[r2SCAN] ThSn₂O₆ (space group Pca2₁, #29), (121) slab: surface energy = 1.4 J/m2
[PBEsol] Co2NiCu3Sn2 (space group Pm), -1% uniaxial strain along [001]: lattice constant a = 4.658 Å, lattice constant b = 4.229 Å, lattice constant c = 5.262 Å, density = 9.684 g/cm³, mean distance to the nearest neighbour = 2.548 Å, shortest distance from Co to its first shell of neighbours = 2.520 Å